r2SCAN meta-GGA gives Cs$_4$P$_2$Se$_6$·4H$_2$O (Pnnm) a theoretical direct band gap of 2.13 eV.

GW (G0W0@r2SCAN) gives SnInAuS$_3$ (Cmcm) a theoretical direct band gap of 1.50 eV, a quasiparticle residue at the top of the valence band of 0.77, a Z$_{CBM}$ of 0.79, a theoretical electronic band gap E$_g$ with SOC included of 1.38 eV and a theoretical lowest direct bandgap including spin-orbit interaction of 1.46 eV.